When In3Sr9O2 (0001) (#164) (terminated by In over 3 Sr) is calculated with r²SCAN, the surface relaxation Δz of the outer In atoms (relative to the slab center, outward positive) is -0.21 angstrom. When VCu3TeS3 (11-20) (#160) (terminated by Cu over S) is calculated with r²SCAN, the surface relaxation Δz of the outer Cu atoms (relative to the slab center, outward positive) is -0.46 angstrom. We ran r²SCAN on ZrErSb (101) (#139) (terminated by a half-occupied layer of Zr over Er) and found that its surface relaxation Δz of the outer Zr atoms (relative to the slab center, outward positive) is -0.20 angstrom. When simple cubic polonium (110) (terminated by Po over Po) is calculated with r2SCAN+rVV10, the surface relaxation Δz of the outer Po atoms (relative to the slab center, outward positive) is -0.15 angstrom. When Al11La3 (123) (#71) (terminated by 2 Al over Al) is calculated with r²SCAN, the surface relaxation Δz of the outer Al atoms (relative to the slab center, outward positive) is 0.01 angstrom. We ran r²SCAN on Cr5B2P (001) (#140) (terminated by a half-occupied layer of P over 2 Cr) and found that its surface relaxation Δz of the outer P atoms (relative to the slab center, outward positive) is 0.00 angstrom. When C10H8CoN6O4S2 (011) (#2) (terminated by a half-occupied layer of S over a half-occupied layer of CN, a half-occupied layer of Co, a half-occupied layer of CN, a half-occupied layer of S and HO) is calculated with r2SCAN+rVV10, the surface relaxation Δz of the outer S atoms (relative to the slab center, outward positive) is -0.42 angstrom. We ran r2SCAN+rVV10 on Al3Ba3P5 (01-12) (#167) (terminated by Al over P and Ba) and found that its surface relaxation Δz of the outer Al atoms (relative to the slab center, outward positive) is -0.33 angstrom. When InPt5P (001) (#123) (terminated by a half-occupied layer of P over 2 Pt) is calculated with r²SCAN, the surface relaxation Δz of the outer P atoms (relative to the slab center, outward positive) is -0.41 angstrom. We ran r²SCAN on the (100) surface of Li3NbO4 (I-43m) (ending in Li3O3 over NbO) and found that its surface relaxation Δz of the outer O atoms (relative to the slab center, outward positive) is 0.06 angstrom. We ran r²SCAN on SnAuNd (21-30) (#194) (terminated by a half-occupied layer of Nd over AuSn) and found that its surface relaxation Δz of the outer Nd atoms (relative to the slab center, outward positive) is -0.33 angstrom. When the (10-10) surface of LiHg3 (P63/mmc) (ending in LiHg over 2 Hg) is calculated with r²SCAN, the surface relaxation Δz of the outer Li atoms (relative to the slab center, outward positive) is -0.33 angstrom and the surface relaxation Δz of the outer Hg atoms (relative to the slab center, outward positive) is -0.03 angstrom. When low cordierite Al4Mg2Si5O18 (111) (terminated by a half-occupied layer of O over O and Mg) is calculated with r²SCAN, the surface relaxation Δz of the outer O atoms (relative to the slab center, outward positive) is -0.20 angstrom. When the (111) surface of Cu2HfIn (Fm-3m) (ending in half a plane of In over Cu) is calculated with r²SCAN, the surface relaxation Δz of the outer In atoms (relative to the slab center, outward positive) is -0.21 angstrom. We ran r²SCAN on MgTm2Ge2 (100) (#127) (terminated by a half-occupied layer of Mg over Ge) and found that its surface relaxation Δz of the outer Mg atoms (relative to the slab center, outward positive) is -0.05 angstrom. When Hf2N2S (011) (#71) (terminated by N over Hf) is calculated with r²SCAN, the surface relaxation Δz of the outer N atoms (relative to the slab center, outward positive) is -0.07 angstrom. We ran r2SCAN+rVV10 on GdCsSiS4 (001) (#19) (terminated by Cs over S) and found that its surface relaxation Δz of the outer Cs atoms (relative to the slab center, outward positive) is -0.18 angstrom. We ran r2SCAN+rVV10 on NdSBr (100) (#14) (terminated by Br over Nd) and found that its surface relaxation Δz of the outer Br atoms (relative to the slab center, outward positive) is 0.10 angstrom. We ran r2SCAN+rVV10 on the (001) surface of BaHfTe3 (Pnma) (ending in Te over Ba) and found that its surface relaxation Δz of the outer Te atoms (relative to the slab center, outward positive) is 0.02 angstrom. We ran r²SCAN on the (112) surface of ScCrPd6 (P4/mmm) (ending in ScCrPd6 over ScCrPd6) and found that its surface relaxation Δz of the outer Pd atoms (relative to the slab center, outward positive) is -0.02 angstrom, its surface relaxation Δz of the outer Sc atoms (relative to the slab center, outward positive) is -0.09 angstrom and its surface relaxation Δz of the outer Cr atoms (relative to the slab center, outward positive) is -0.09 angstrom. We ran r²SCAN on kappa-aluminium oxide (110) (terminated by AlO (out of Al5O8) over Al4O7 (out of Al5O8) and Al6O8) and found that its surface relaxation Δz of the outer Al atoms (relative to the slab center, outward positive) is -0.20 angstrom and its surface relaxation Δz of the outer O atoms (relative to the slab center, outward positive) is 0.07 angstrom. When the (001) surface of NbSiAs (P4/nmm) (ending in As over Nb) is calculated with r²SCAN, the surface relaxation Δz of the outer As atoms (relative to the slab center, outward positive) is 0.00 angstrom. We ran r2SCAN+U+rVV10 on the (11-21) surface of CdI2-type TiCl2 (P-3m1) (ending in Cl over Ti) and found that its surface relaxation Δz of the outer Cl atoms (relative to the slab center, outward positive) is 0.06 angstrom.